crystal, symmetry, method, volume [Å³/atom]
ScAuBaSe3, Cmcm, r2SCAN+rVV10, 25.0
Ga4CaSrO8, Imm2, DFT-r2SCAN, 13.5